Simulation summary

crystal; symmetry; method; remark; result
Si₃Ge₂C; Cmc2₁, #36; DFT-LDA; -; "volume of the unit cell 396.1 Å³; number of formula units Z 4; volume per atom 16.50 Å³"
Al₃La; Pmmn, #59; PET-OMAD-S (machine-learned potential); -; volume of the unit cell (8 atoms) 169.0 Å³
Rh₂GeSi; Pmn2₁, #31; PET-OMat-S (machine-learned potential); -; "volume of the unit cell 118.1 Å³; number of formula units Z 2"
RbNaEuNbO5; P4/nmm; r2SCAN meta-GGA; -; "volume of the unit cell 270.2 Å³; number of atoms in the cell 18; volume per atom 15.01 Å³"
NH₄GaSiO₄; Pna2₁, #33; r2SCAN meta-GGA; -; "volume of the unit cell (Z = 4) 425.5 Å³; volume per atom 9.670 Å³"
TaNF; Pmmn; r2SCAN+rVV10; -; "volume of the unit cell 75.42 Å³; number of atoms in the cell 6; volume per atom 12.57 Å³"
InRhRb₂H₆; Fm3̄m, #225; r2SCANh; -; "volume of the unit cell (Z = 4) 587.2 Å³; volume per atom 14.68 Å³"
hexagonal CdCsBr₃; -; DFT (PBE); -; "volume of the unit cell 373.9 Å³; number of atoms in the cell 10"
Ta₄Si; Pbcm, #57; r2SCAN meta-GGA; -; volume of the unit cell (80 atoms) 1358 Å³
InAl2NAs2; Cm; SevenNet-0 (machine-learned potential); doubtful: it relaxed to a cell whose proportions differ from the given one's by over 8%; "volume of the unit cell (12 atoms) 234.2 Å³; volume per atom 19.51 Å³"
Mn₃CrV₄; P4/mmm, #123; r2SCAN meta-GGA; -; volume of the unit cell (8 atoms) 94.19 Å³
Sn₃InBa₄; Pmm2, #25; r2SCAN meta-GGA; -; volume of the unit cell (8 atoms) 324.4 Å³
Pd₂SrGe₂; I4/mmm, #139; DFT (PBEsol); -; volume of the unit cell (10 atoms) 194.2 Å³
Pd₅Mn₂As; Pbam, #55; r2SCAN meta-GGA; -; volume of the unit cell (16 atoms) 240.6 Å³
trigonal Se; P3121; r2SCAN+D3(BJ); -; "volume of the unit cell 81.30 Å³; number of atoms in the cell 3; volume per atom 27.10 Å³"
ZnSn₂CdO₄; Pmm2, #25; DFT (PBEsol); -; "volume of the unit cell 119.4 Å³; number of formula units Z 1"
NbCuLi₂S₄; P4̄2m, #111; r2SCAN meta-GGA; -; "volume of the unit cell 201.3 Å³; number of formula units Z 1"
SnCu₆Ge; P4/mmm, #123; HSE06 hybrid DFT; -; volume of the unit cell (8 atoms) 109.0 Å³
Pt₂TmB; P6₂22, #180; DFT (PBE); -; "volume of the unit cell 193.8 Å³; number of formula units Z 3; volume per atom 16.15 Å³"
Sn₉Mg₇F₄₈; R3̄, #148; r2SCAN meta-GGA; -; volume of the unit cell (hexagonal axes, Z = 3) 2648 Å³
InBiO₂S; P4mm, #99; DFT-LDA; -; "volume of the unit cell 89.66 Å³; number of formula units Z 1"
CuY; Pm3̄m, #221; revPBE; -; "volume of the unit cell (2 atoms) 42.22 Å³; volume per atom 21.11 Å³"
Zr₃Se; Cmcm, #63; r2SCAN meta-GGA; -; volume of the unit cell (16 atoms) 333.1 Å³
AlCo₂La₂; Immm, #71; DFT (PBEsol); -; "volume of the unit cell 196.2 Å³; number of formula units Z 2"
CuRbO₂; P2₁/m, #11; HSE06 hybrid DFT; -; volume of the unit cell (Z = 2) 157.5 Å³
Ge; Pbam, #55; r2SCAN+rVV10; -; "volume of the unit cell 375.9 Å³; number of atoms in the cell 16"
ScAgCs₂F₆; Fm3̄m, #225; r2SCAN meta-GGA; -; volume of the unit cell (Z = 4) 722.4 Å³
stannite SnCdCu₂Se₄; I4̄2m, #121; r2SCAN meta-GGA; -; "volume of the unit cell 393.4 Å³; number of formula units Z 2; volume per atom 24.59 Å³"
ZrO(NO3)2; C2/c; r2SCAN+rVV10; -; volume of the unit cell (80 atoms) 1062 Å³
TeAsBr; C2/m, #12; PET-OMat-S+D3(BJ) (machine-learned potential); -; volume of the unit cell (Z = 4) 336.6 Å³
RhFeF₆; R3̄, #148; r2SCAN meta-GGA; -; volume of the unit cell (hexagonal axes, Z = 3) 290.9 Å³
W₃Al₂V; P4/mmm, #123; vdW-DF3-opt2; -; "volume of the unit cell 89.93 Å³; number of atoms in the cell 6"